{"formula": "lanthanum vanadate", "sg": "P4/nbm", "xc": "r2SCAN", "E_above_hull [meV per atom]": 69, "cohesive energy of the solid [eV per atom]": 6.55, "crystallographic density Dx [g/cc]": 5.25}
{"formula": "gamma-GaSe", "sg": "R3m", "case": "at 600 K", "xc": "r2SCAN+rVV10", "median heat-carrier MFP [nm]": 54, "median phonon group velocity (heat-carrying modes) [km/s]": 2.2, "median relaxation time of heat-carrying phonons [ps]": 21}
{"formula": "AlMnS4Sc", "sg": "Imma", "xc": "r2SCAN", "G [GPa]": 39.0, "E [GPa]": 101, "Poisson ratio": 0.30, "crystallographic density Dx [g/cc]": 3.04, "bulk modulus −V(∂P/∂V) [GPa]": 85.4, "universal anisotropy index A^U": 0.27}
{"formula": "MgSr2Te3", "sg": "P-3m1", "xc": "PET-OMAD-S (machine-learned potential)", "enthalpy of formation [eV per atom]": -1.4}
{"formula": "Ti3Ni2Pd3", "sg": "Immm", "xc": "r2SCAN", "main component Vzz of the EFG tensor at Ni [×10²¹ V/m²]": -2.17, "asymmetry parameter of the electric field gradient at Ni": 0.69, "Ni quadrupolar coupling constant CQ (absolute value) [MHz]": 8.48, "highest-frequency Ni NQR line [MHz]": 4.57}
{"formula": "Ca3Cl8Sn", "sg": "R-3m", "xc": "r2SCAN+rVV10", "density-of-states mass of conduction electrons [m₀]": 3.2, "NC (300 K) [cm⁻³]": 1.4e+20, "ΔE to next CB [eV]": 0.55, "hole effective mass [m₀]": 2.1, "density of states effective mass of holes [m₀]": 7.6, "effective density of states at the valence band edge at room temperature [cm⁻³]": 5.3e+20}
{"formula": "AlCo6", "sg": "R-3", "xc": "r2SCAN", "crystallographic density Dx [g/cc]": 7.992, "mean distance to the closest neighbouring atom [angstrom]": 2.424, "lattice parameter a [angstrom]": 10.52, "cell parameter along the c axis [angstrom]": 2.477, "average nearest-neighbor distance at the 14-coordinate Co site [angstrom]": 2.610}
{"formula": "C14H10Cl2Cu2N4", "sg": "P21/c", "xc": "r2SCAN+rVV10", "calculated derivative of the smallest direct gap with respect to ln V [eV]": 0.94, "bulk modulus −V(∂P/∂V) [GPa]": 15.6}
{"formula": "As3Ga2In2Sb", "sg": "P3m1", "case": "at 1.5 GPa", "xc": "r2SCAN+D3(BJ)-ATM", "cell volume per atom [A^3/atom]": 26}
{"formula": "KAu(N3)4", "sg": "C2/c", "xc": "r2SCAN", "number of electrons in occupied 3p states per K atom": 6.0, "centroid of the occupied K 3p PDOS (E_VBM = 0) [eV]": -11.89, "number of electrons in occupied 5d states per Au atom": 9.1, "centroid of the occupied Au 5d PDOS (E_VBM = 0) [eV]": -4.00, "number of electrons in occupied 2p states per N atom": 3.2, "centroid of the occupied N 2p PDOS (E_VBM = 0) [eV]": -4.66}
{"formula": "Fe3K", "sg": "R-3m", "xc": "PBEsol+DMFT at 600 K with a fixed double counting", "share of the density of states projected onto magnetic ions at the poorer gap edge in dynamical mean-field theory (0 if there is no gap or a wide band sets it) [%]": 0.00, "average long-lived magnetic moment of the Fe atoms from DMFT [μB]": 2.20}
{"formula": "NiO6TiY2", "sg": "P21/c", "case": "at 300 K", "xc": "r2SCAN+U", "50% thermal conductivity accumulation frequency [cm⁻¹]": 63, "90% thermal conductivity accumulation frequency [cm⁻¹]": 203}
{"formula": "palladium thiophosphate", "sg": "P-3m1", "case": "Br_S center, site 2d at 1/3 2/3 0.6, in the growth that favours it most", "xc": "r2SCAN+rVV10 with HSE06 band edges", "remark": "further charges may be stable", "midgap formation energy [eV]": 1.27}
{"formula": "AsHf2NiP", "sg": "P63/mmc", "xc": "r2SCAN", "stiffness coefficient c11 [GPa]": 296, "stiffness coefficient c12 [GPa]": 120, "stiffness coefficient c13 [GPa]": 124, "stiffness coefficient c33 [GPa]": 201, "stiffness coefficient c44 [GPa]": 107}
{"formula": "FeRhTa4", "case": "slab cut parallel to the (101) plane, about 8 Å thick, with Mn for the outermost Fe", "xc": "PBEsol", "mean distance to the closest neighbouring atom [angstrom]": 2.486, "z_max − z_min of the atomic positions [angstrom]": 6.295, "nearest-neighbor distance between a substituted site and the rest of the film [angstrom]": 2.336}
{"formula": "HfCoIn5", "sg": "P4/mmm", "xc": "r2SCAN", "density of states at the Fermi level with spin-orbit coupling [per eV per atom]": 0.41}
{"formula": "ordered Cd0.75Hg0.25S", "sg": "P3m1", "xc": "PBEsol", "calculated bandgap energy [eV]": 0.5}
{"formula": "AgCuGa2Se4", "sg": "I-4", "case": "at 300 K", "xc": "r2SCAN", "κL [W/m-K]": 2.1, "isotopically pure lattice thermal conductivity [W/m-K]": 2.1, "lattice thermal conductivity at a grain size of 100 nm [W/m-K]": 1.2, "lattice contribution to the thermal diffusivity [mm²/s]": 1.3, "constant-volume volumetric heat capacity ρc_v [MJ/(m³ K)]": 1.69, "anharmonic phonon line width in % of frequency (heat-capacity-weighted average)": 3.5}
{"formula": "Bi2PdTi4", "sg": "I4/mcm", "xc": "r2SCAN", "average Bader charge of Ti [e]": 1.11, "average Bader charge of Pd [e]": -1.82, "average Bader charge of Bi [e]": -1.31}
{"formula": "Cl7Cs3P", "sg": "P4/mbm", "xc": "HSE06", "calculated bandgap energy [eV]": 1.0}
{"formula": "zircon-type calcium chromate (100)/rhombohedral chromium germanium telluride (0001) heterointerface", "xc": "r2SCAN+rVV10 with HSE06 band edges", "ΔEv (CaCrO4 relative to CrGeTe3) [eV]": -3.35}
{"formula": "Sc6Se3Si2Sn", "sg": "C2/m", "xc": "r2SCAN", "cell volume per atom [A^3/atom]": 21}
{"formula": "PAt3", "sg": "R-3", "xc": "DD-r2SCANH", "calculated Eg^dir [eV]": 1.936}
{"formula": "Ag4Cu3Ni", "sg": "C2/m", "xc": "r2SCAN", "enthalpy of formation [eV per atom]": 0.2}